DFT results

crystal; space group; system; theory; remark; result
high-temperature barium metagermanate; -; O_i defect; r²SCAN with HSE06 band edges; -; "(2+/1+) thermodynamic transition level above the valence band edge 0.09 eV; (2+/1+) thermodynamic transition level below the conduction band edge 5.40 eV; (1+/0) thermodynamic transition level above the valence band edge 1.36 eV; (1+/0) thermodynamic transition level below the conduction band edge 4.13 eV; (0/1−) thermodynamic transition level above the valence band edge 2.96 eV; (0/1−) thermodynamic transition level below the conduction band edge 2.53 eV"
alpha-aluminum(III) oxide; -; C_O–C_O center; r2SCAN; "C_O–C_O(-4) may not be converged; a level of C_O–C_O may be missing"; (2−/4−) thermodynamic transition level above the valence band edge 5.34 eV
LiB13C2; Imma; C vacancy; HSE06; -; "(2+/1+) thermodynamic transition level above the valence band edge 0.06 eV; (2+/1+) thermodynamic transition level below the conduction band edge 3.33 eV; (1+/0) thermodynamic transition level above the valence band edge 0.39 eV; (1+/0) thermodynamic transition level below the conduction band edge 3.01 eV; (0/1−) thermodynamic transition level above the valence band edge 1.30 eV; (0/1−) thermodynamic transition level below the conduction band edge 2.09 eV"
silver hexaselenohypodiphosphate; P212121; V_Se defect, on the 4a site, fractional coordinates 0.24, 0.2, 0.79; HSE06; -; "(0/2−) thermodynamic transition level above the valence band edge 1.39 eV; (0/2−) thermodynamic transition level below the conduction band edge 0.48 eV"
GaAlN2; P3m1; Si_Ga defect; r²SCAN with HSE06 band edges; -; "(1+/0) thermodynamic transition level above the valence band edge 4.17 eV; (1+/0) thermodynamic transition level below the conduction band edge 0.04 eV"
In3GaP4; P-43m; C_P defect; r²SCAN with HSE06 band edges; -; "(0/1−) thermodynamic transition level above the valence band edge 0.05 eV; (0/1−) thermodynamic transition level below the conduction band edge 1.52 eV"
cesium tetrathioarsenate; Pnma; Mo_As defect; DD-RSH-CAM; -; "(1+/0) thermodynamic transition level above the valence band edge 2.34 eV; (1+/0) thermodynamic transition level below the conduction band edge 2.49 eV; (0/1−) thermodynamic transition level above the valence band edge 3.42 eV; (0/1−) thermodynamic transition level below the conduction band edge 1.41 eV"
beta-gallium sesquioxide; C2/m; F_O–S_O center; PBE0; "the host may rearrange around F_O–S_O(+5); F_O–S_O(+5) may not be converged"; (5+/3+) thermodynamic transition level above the valence band edge 1.32 eV
klebelsbergite (Sb4O4(SO4)(OH)2); -; V_H defect, on the 4a site, fractional coordinates 0.14, -0.02, 0.11; HSE06; -; "(1+/1−) thermodynamic transition level above the valence band edge 1.34 eV; (1+/1−) thermodynamic transition level below the conduction band edge 3.31 eV"
La2MgZnTe5; Cmc21; V_Te defect, on the 4a site, fractional coordinates 0, 0.29, 0.02; r²SCAN+rVV10 with HSE06 band edges; further charges may be stable; "(2+/1+) thermodynamic transition level above the valence band edge 1.03 eV; (2+/1+) thermodynamic transition level below the conduction band edge 0.34 eV; (1+/0) thermodynamic transition level above the valence band edge 1.32 eV; (1+/0) thermodynamic transition level below the conduction band edge 0.05 eV"
NaYRuH6; F-43m; Mg_Na defect; HSE06; -; "(1+/0) thermodynamic transition level above the valence band edge 3.88 eV; (1+/0) thermodynamic transition level below the conduction band edge 0.07 eV"
cubic diamond (carbon); -; Ir_C defect; HSE06; -; "(1+/0) thermodynamic transition level above the valence band edge 3.19 eV; (1+/0) thermodynamic transition level below the conduction band edge 2.12 eV; (0/1−) thermodynamic transition level above the valence band edge 4.30 eV; (0/1−) thermodynamic transition level below the conduction band edge 1.01 eV"
BaSr2AlO4F; I4/mcm; N on O's site; HSE06; -; "(3+/2+) thermodynamic transition level above the valence band edge 0.13 eV; (3+/2+) thermodynamic transition level below the conduction band edge 5.99 eV; (2+/1+) thermodynamic transition level above the valence band edge 1.20 eV; (2+/1+) thermodynamic transition level below the conduction band edge 4.92 eV; (1+/0) thermodynamic transition level above the valence band edge 1.44 eV; (1+/0) thermodynamic transition level below the conduction band edge 4.67 eV"
Cd4OS3; Pmn21; N on S's site, site 4b at 0.25 0.33 0.11; r²SCAN with HSE06 band edges; -; "(0/1−) thermodynamic transition level above the valence band edge 0.94 eV; (0/1−) thermodynamic transition level below the conduction band edge 0.83 eV"
gamma-YPS; -; Mg_Y defect; DD-RSH-CAM; further charges may be stable; "(0/1−) thermodynamic transition level above the valence band edge 2.49 eV; (0/1−) thermodynamic transition level below the conduction band edge 6.25 eV"
tetragonal SiS2; I-42d; interstitial H; r²SCAN with HSE06 band edges; -; "(1+/1−) thermodynamic transition level above the valence band edge 2.59 eV; (1+/1−) thermodynamic transition level below the conduction band edge 1.62 eV"
InS; Pnnm; Se on S's site; HSE06; -; "(2+/0) thermodynamic transition level above the valence band edge 0.09 eV; (2+/0) thermodynamic transition level below the conduction band edge 2.11 eV"
Sr2ZnSbP; P21/m; La_Sr defect, reduced coordinates (0.23, 0.25, 0.97), position 2e; r²SCAN+rVV10 with HSE06 band edges; -; "(1+/0) thermodynamic transition level above the valence band edge 0.80 eV; (1+/0) thermodynamic transition level below the conduction band edge 0.19 eV"
IrSbTe; P213; As_Te defect; HSE06; -; "(0/1−) thermodynamic transition level above the valence band edge 0.00 eV; (0/1−) thermodynamic transition level below the conduction band edge 1.26 eV"
ZnBe2Se3; Cc; V_Be defect, on the 4a site, fractional coordinates 0.0, 0.25, 0.5; HSE06; -; "(1−/2−) thermodynamic transition level above the valence band edge 1.03 eV; (1−/2−) thermodynamic transition level below the conduction band edge 2.50 eV"
brannerite-type ZnV2O6; C2/m; Zn vacancy; HSE06; -; "(4+/3+) thermodynamic transition level above the valence band edge 0.25 eV; (4+/3+) thermodynamic transition level below the conduction band edge 3.57 eV; (3+/2+) thermodynamic transition level above the valence band edge 0.89 eV; (3+/2+) thermodynamic transition level below the conduction band edge 2.92 eV; (2+/2−) thermodynamic transition level above the valence band edge 1.58 eV; (2+/2−) thermodynamic transition level below the conduction band edge 2.24 eV"
CdP2; Pna21; P vacancy, site 4a at 0.01 0.73 0.15; HSE06; -; "(1+/0) thermodynamic transition level above the valence band edge 1.03 eV; (1+/0) thermodynamic transition level below the conduction band edge 1.08 eV; (0/1−) thermodynamic transition level above the valence band edge 1.12 eV; (0/1−) thermodynamic transition level below the conduction band edge 1.00 eV; (1−/2−) thermodynamic transition level above the valence band edge 1.98 eV; (1−/2−) thermodynamic transition level below the conduction band edge 0.13 eV"
Ti3Sn7O20; Cmmm; F_O defect, 8o site at (0.2, 0, 0.3); HSE06; further charges may be stable; "(1+/0) thermodynamic transition level above the valence band edge 3.24 eV; (1+/0) thermodynamic transition level below the conduction band edge 0.46 eV"
zirconium(IV) molybdate; C2/m; V_O defect, 4i site at (0.16, 0, 0.28); r²SCAN+rVV10 with HSE06 band edges; further charges may be stable; "(2+/1+) thermodynamic transition level above the valence band edge 2.98 eV; (2+/1+) thermodynamic transition level below the conduction band edge 1.31 eV"